{"compound": "TaNiAs", "space_group": "Pnma", "system": "electrons", "method": "r²SCAN + spin-orbit coupling", "remark": "The undoped crystal's own electrons and holes change the coefficient by 10 μV/K or more up to 10²⁰ per cm³ at 300 K, up to 10²¹ at 600 K and up to 10²¹ at 900 K, and the second set's often at heavier doping and lower temperature too. Those values, of which some even have their sign reversed, hang on the overlap, and on giving electrons and holes the same relaxation time. r2SCAN can close a real gap. HSE06 gives these bands no gap", "Seebeck coefficient at 900 K and a carrier concentration of 1e+18 cm⁻³ [uV/K]": 11, "Seebeck coefficient at 900 K and a carrier concentration of 1e+19 cm⁻³ [uV/K]": 10, "Seebeck coefficient at 900 K and a carrier concentration of 1e+20 cm⁻³ [uV/K]": 3, "Seebeck coefficient at 900 K and a carrier concentration of 1e+21 cm⁻³ [uV/K]": -50}
{"compound": "CsGa3", "space_group": "I-4m2", "system": "electrons", "method": "HSE06 + spin-orbit coupling", "Seebeck coefficient at 900 K and a carrier concentration of 1e+18 cm⁻³ [uV/K]": 36, "Seebeck coefficient at 900 K and a carrier concentration of 1e+19 cm⁻³ [uV/K]": -103, "Seebeck coefficient at 900 K and a carrier concentration of 1e+20 cm⁻³ [uV/K]": -220, "Seebeck coefficient at 900 K and a carrier concentration of 1e+21 cm⁻³ [uV/K]": -94}
{"compound": "Ba(BF4)(PF6)", "space_group": "P-62m", "system": "electrons", "method": "HSE06 + spin-orbit coupling", "Seebeck coefficient at 900 K and a carrier concentration of 1e+18 cm⁻³ [uV/K]": -574, "Seebeck coefficient at 900 K and a carrier concentration of 1e+19 cm⁻³ [uV/K]": -377, "Seebeck coefficient at 900 K and a carrier concentration of 1e+20 cm⁻³ [uV/K]": -189}
{"compound": "Ca2HfTiO6", "space_group": "P2_1/c", "system": "electrons", "method": "HSE06 + spin-orbit coupling", "Seebeck coefficient at 900 K and a carrier concentration of 1e+18 cm⁻³ [uV/K]": -784, "Seebeck coefficient at 900 K and a carrier concentration of 1e+19 cm⁻³ [uV/K]": -585, "Seebeck coefficient at 900 K and a carrier concentration of 1e+20 cm⁻³ [uV/K]": -389, "Seebeck coefficient at 900 K and a carrier concentration of 1e+21 cm⁻³ [uV/K]": -200}
{"compound": "Y3GaS6", "space_group": "Cmc2_1", "system": "electrons", "method": "r²SCAN + spin-orbit coupling", "Seebeck coefficient at 900 K and a carrier concentration of 1e+18 cm⁻³ [uV/K]": -723, "Seebeck coefficient at 900 K and a carrier concentration of 1e+19 cm⁻³ [uV/K]": -525, "Seebeck coefficient at 900 K and a carrier concentration of 1e+20 cm⁻³ [uV/K]": -328, "Seebeck coefficient at 900 K and a carrier concentration of 1e+21 cm⁻³ [uV/K]": -135}
{"compound": "Zn2VN3", "space_group": "Cmc21", "system": "holes", "method": "HSE06 + spin-orbit coupling", "Seebeck coefficient at 900 K and a carrier concentration of 1e+18 cm⁻³ [uV/K]": 740, "Seebeck coefficient at 900 K and a carrier concentration of 1e+19 cm⁻³ [uV/K]": 542, "Seebeck coefficient at 900 K and a carrier concentration of 1e+20 cm⁻³ [uV/K]": 346, "Seebeck coefficient at 900 K and a carrier concentration of 1e+21 cm⁻³ [uV/K]": 168}
{"compound": "scandium(III) sulfide (Sc2S3)", "space_group": "P-1", "system": "holes", "method": "HSE06 + spin-orbit coupling", "Seebeck coefficient at 900 K and a carrier concentration of 1e+18 cm⁻³ [uV/K]": 672, "Seebeck coefficient at 900 K and a carrier concentration of 1e+19 cm⁻³ [uV/K]": 474, "Seebeck coefficient at 900 K and a carrier concentration of 1e+20 cm⁻³ [uV/K]": 281, "Seebeck coefficient at 900 K and a carrier concentration of 1e+21 cm⁻³ [uV/K]": 119}
{"compound": "zavaritskite (BiOF)", "space_group": "P4/nmm", "system": "holes", "method": "r²SCAN + spin-orbit coupling", "Seebeck coefficient at 900 K and a carrier concentration of 1e+18 cm⁻³ [uV/K]": 808, "Seebeck coefficient at 900 K and a carrier concentration of 1e+19 cm⁻³ [uV/K]": 610, "Seebeck coefficient at 900 K and a carrier concentration of 1e+20 cm⁻³ [uV/K]": 412, "Seebeck coefficient at 900 K and a carrier concentration of 1e+21 cm⁻³ [uV/K]": 219}
{"compound": "YBiSe3", "space_group": "P2_1/m", "system": "holes", "method": "r²SCAN + spin-orbit coupling", "remark": "The undoped crystal's own electrons and holes change the coefficient by 10 μV/K or more up to 10¹⁸ per cm³ at 900 K, and the second set's often at heavier doping and lower temperature too. Those values hang on the gap, and on giving electrons and holes the same relaxation time. r2SCAN usually makes a gap too narrow. HSE06 gives these bands a gap of 1.04 eV", "Seebeck coefficient at 900 K and a carrier concentration of 1e+18 cm⁻³ [uV/K]": 330, "Seebeck coefficient at 900 K and a carrier concentration of 1e+19 cm⁻³ [uV/K]": 440, "Seebeck coefficient at 900 K and a carrier concentration of 1e+20 cm⁻³ [uV/K]": 256, "Seebeck coefficient at 900 K and a carrier concentration of 1e+21 cm⁻³ [uV/K]": 121}
{"compound": "AgCu(BF4)2", "space_group": "P-3m1", "system": "electrons", "method": "HSE06 + spin-orbit coupling", "Seebeck coefficient at 900 K and a carrier concentration of 1e+18 cm⁻³ [uV/K]": -587, "Seebeck coefficient at 900 K and a carrier concentration of 1e+19 cm⁻³ [uV/K]": -389, "Seebeck coefficient at 900 K and a carrier concentration of 1e+20 cm⁻³ [uV/K]": -200, "Seebeck coefficient at 900 K and a carrier concentration of 1e+21 cm⁻³ [uV/K]": -60}
{"compound": "AuInO2", "space_group": "R-3m", "system": "holes", "method": "r²SCAN + spin-orbit coupling", "remark": "The undoped crystal's own electrons and holes change the coefficient by 10 μV/K or more up to 10¹⁸ per cm³ at 300 K, up to 10²⁰ at 600 K and up to 10²⁰ at 900 K, and the second set's often at heavier doping and lower temperature too. Those values hang on the gap, and on giving electrons and holes the same relaxation time. r2SCAN usually makes a gap too narrow. HSE06 gives these bands a gap of 0.95 eV", "Seebeck coefficient at 900 K and a carrier concentration of 1e+18 cm⁻³ [uV/K]": 14, "Seebeck coefficient at 900 K and a carrier concentration of 1e+19 cm⁻³ [uV/K]": 35, "Seebeck coefficient at 900 K and a carrier concentration of 1e+20 cm⁻³ [uV/K]": 205, "Seebeck coefficient at 900 K and a carrier concentration of 1e+21 cm⁻³ [uV/K]": 216}
{"compound": "magnesium molybdate (MgMoO4)", "space_group": "Cmcm", "system": "holes", "method": "r²SCAN + spin-orbit coupling", "Seebeck coefficient at 900 K and a carrier concentration of 1e+18 cm⁻³ [uV/K]": 739, "Seebeck coefficient at 900 K and a carrier concentration of 1e+19 cm⁻³ [uV/K]": 540, "Seebeck coefficient at 900 K and a carrier concentration of 1e+20 cm⁻³ [uV/K]": 345, "Seebeck coefficient at 900 K and a carrier concentration of 1e+21 cm⁻³ [uV/K]": 167}
{"compound": "brucite Mg(OH)2", "space_group": "P-3m1", "system": "holes", "method": "r²SCAN + spin-orbit coupling", "Seebeck coefficient at 900 K and a carrier concentration of 1e+18 cm⁻³ [uV/K]": 888, "Seebeck coefficient at 900 K and a carrier concentration of 1e+19 cm⁻³ [uV/K]": 690, "Seebeck coefficient at 900 K and a carrier concentration of 1e+20 cm⁻³ [uV/K]": 492, "Seebeck coefficient at 900 K and a carrier concentration of 1e+21 cm⁻³ [uV/K]": 295}
{"compound": "AgC5O3NH4S", "space_group": "C2", "system": "electrons", "method": "r²SCAN + spin-orbit coupling", "Seebeck coefficient at 900 K and a carrier concentration of 1e+18 cm⁻³ [uV/K]": -798, "Seebeck coefficient at 900 K and a carrier concentration of 1e+19 cm⁻³ [uV/K]": -599, "Seebeck coefficient at 900 K and a carrier concentration of 1e+20 cm⁻³ [uV/K]": -400, "Seebeck coefficient at 900 K and a carrier concentration of 1e+21 cm⁻³ [uV/K]": -199}
{"compound": "BaCuTeF", "space_group": "P4/nmm", "system": "electrons", "method": "HSE06 + spin-orbit coupling", "Seebeck coefficient at 900 K and a carrier concentration of 1e+18 cm⁻³ [uV/K]": -520, "Seebeck coefficient at 900 K and a carrier concentration of 1e+19 cm⁻³ [uV/K]": -324, "Seebeck coefficient at 900 K and a carrier concentration of 1e+20 cm⁻³ [uV/K]": -143}
{"compound": "BaGa2(P2O7)2", "space_group": "P-1", "system": "electrons", "method": "HSE06 + spin-orbit coupling", "Seebeck coefficient at 900 K and a carrier concentration of 1e+18 cm⁻³ [uV/K]": -552, "Seebeck coefficient at 900 K and a carrier concentration of 1e+19 cm⁻³ [uV/K]": -356, "Seebeck coefficient at 900 K and a carrier concentration of 1e+20 cm⁻³ [uV/K]": -171}
{"compound": "PdGeO4", "space_group": "C2/m", "system": "holes", "method": "HSE06 + spin-orbit coupling", "Seebeck coefficient at 900 K and a carrier concentration of 1e+18 cm⁻³ [uV/K]": 843, "Seebeck coefficient at 900 K and a carrier concentration of 1e+19 cm⁻³ [uV/K]": 645, "Seebeck coefficient at 900 K and a carrier concentration of 1e+20 cm⁻³ [uV/K]": 447, "Seebeck coefficient at 900 K and a carrier concentration of 1e+21 cm⁻³ [uV/K]": 254}
{"compound": "SrAgAs", "space_group": "P6_3/mmc", "system": "electrons", "method": "r²SCAN + spin-orbit coupling", "remark": "The undoped crystal's own electrons and holes change the coefficient by 10 μV/K or more up to 10¹⁸ per cm³ at 600 K and up to 10¹⁹ at 900 K, and the second set's often at heavier doping and lower temperature too. Those values hang on the gap, and on giving electrons and holes the same relaxation time. r2SCAN usually makes a gap too narrow. HSE06 gives these bands a gap of 0.32 eV", "Seebeck coefficient at 900 K and a carrier concentration of 1e+18 cm⁻³ [uV/K]": -60, "Seebeck coefficient at 900 K and a carrier concentration of 1e+19 cm⁻³ [uV/K]": -148, "Seebeck coefficient at 900 K and a carrier concentration of 1e+20 cm⁻³ [uV/K]": -178}
{"compound": "K3Cu3As2", "space_group": "R-3m", "system": "electrons", "method": "r²SCAN + spin-orbit coupling", "Seebeck coefficient at 900 K and a carrier concentration of 1e+18 cm⁻³ [uV/K]": -685, "Seebeck coefficient at 900 K and a carrier concentration of 1e+19 cm⁻³ [uV/K]": -487, "Seebeck coefficient at 900 K and a carrier concentration of 1e+20 cm⁻³ [uV/K]": -293, "Seebeck coefficient at 900 K and a carrier concentration of 1e+21 cm⁻³ [uV/K]": -121}
{"compound": "Na2CuAs", "space_group": "Cmcm", "system": "holes", "method": "r²SCAN + spin-orbit coupling", "remark": "The undoped crystal's own electrons and holes change the coefficient by 10 μV/K or more up to 10¹⁹ per cm³ at 900 K, and the second set's often at heavier doping and lower temperature too. Those values hang on the gap, and on giving electrons and holes the same relaxation time. r2SCAN usually makes a gap too narrow. HSE06 gives these bands a gap of 1.27 eV", "Seebeck coefficient at 900 K and a carrier concentration of 1e+18 cm⁻³ [uV/K]": 184, "Seebeck coefficient at 900 K and a carrier concentration of 1e+19 cm⁻³ [uV/K]": 505, "Seebeck coefficient at 900 K and a carrier concentration of 1e+20 cm⁻³ [uV/K]": 321, "Seebeck coefficient at 900 K and a carrier concentration of 1e+21 cm⁻³ [uV/K]": 135}
{"compound": "Na2SnTeO6", "space_group": "P2_1/c", "system": "electrons", "method": "r²SCAN + spin-orbit coupling", "Seebeck coefficient at 900 K and a carrier concentration of 1e+18 cm⁻³ [uV/K]": -546, "Seebeck coefficient at 900 K and a carrier concentration of 1e+19 cm⁻³ [uV/K]": -349, "Seebeck coefficient at 900 K and a carrier concentration of 1e+20 cm⁻³ [uV/K]": -166}
{"compound": "Ba4Sn3O10", "space_group": "I4/mmm", "system": "electrons", "method": "r²SCAN + spin-orbit coupling", "Seebeck coefficient at 900 K and a carrier concentration of 1e+18 cm⁻³ [uV/K]": -509, "Seebeck coefficient at 900 K and a carrier concentration of 1e+19 cm⁻³ [uV/K]": -312, "Seebeck coefficient at 900 K and a carrier concentration of 1e+20 cm⁻³ [uV/K]": -129}
{"compound": "AuSeO3", "space_group": "P-1", "system": "holes", "method": "HSE06 + spin-orbit coupling", "Seebeck coefficient at 900 K and a carrier concentration of 1e+18 cm⁻³ [uV/K]": 766, "Seebeck coefficient at 900 K and a carrier concentration of 1e+19 cm⁻³ [uV/K]": 567, "Seebeck coefficient at 900 K and a carrier concentration of 1e+20 cm⁻³ [uV/K]": 369, "Seebeck coefficient at 900 K and a carrier concentration of 1e+21 cm⁻³ [uV/K]": 171}
{"compound": "potassium hexafluoroyttrate (K3YF6)", "space_group": "P2_1/c", "system": "holes", "method": "r²SCAN + spin-orbit coupling", "remark": "The holes are so heavy that they may hop rather than move in bands, which the calculation assumes", "Seebeck coefficient at 900 K and a carrier concentration of 1e+18 cm⁻³ [uV/K]": 916, "Seebeck coefficient at 900 K and a carrier concentration of 1e+19 cm⁻³ [uV/K]": 718, "Seebeck coefficient at 900 K and a carrier concentration of 1e+20 cm⁻³ [uV/K]": 520, "Seebeck coefficient at 900 K and a carrier concentration of 1e+21 cm⁻³ [uV/K]": 322}